At the r2SCAN+rVV10 level, CaSrBa2Se4 (P2/m) shows a Pugh's ductility index (B/G) of 1.65, a longitudinal acoustic velocity of 4.16 km/s, a transverse sound velocity of 2.41 km/s, an average speed of sound of 2.68 km/s, a θD of 251 K and a glass limit of κ_lat of 0.50 W/mK. According to r2SCAN+rVV10, Ca2CoIr (R3m) (remark: metallic, and in good metals electrons carry most of the heat) has a Pugh's ductility index (B/G) of 2.21, a longitudinal acoustic velocity of 3.55 km/s, a transverse sound velocity of 1.89 km/s, an average speed of sound of 2.11 km/s, a θD of 211 K and a glass limit of κ_lat of 0.46 W/mK. According to r2SCAN+rVV10, SnCuLa3Se7 (P63) has a Pugh's ductility index (B/G) of 2.02, a longitudinal acoustic velocity of 3.87 km/s, a transverse sound velocity of 2.11 km/s, an average speed of sound of 2.36 km/s, a θD of 236 K and a glass limit of κ_lat of 0.51 W/mK. At the r2SCAN+rVV10 level, PtRb5As2 (P63/mmc) (remark: metallic, and in good metals electrons carry most of the heat) shows a Pugh's ductility index (B/G) of 3.08, a longitudinal acoustic velocity of 2.45 km/s, a transverse sound velocity of 1.17 km/s, an average speed of sound of 1.31 km/s, a θD of 118 K and a glass limit of κ_lat of 0.24 W/mK.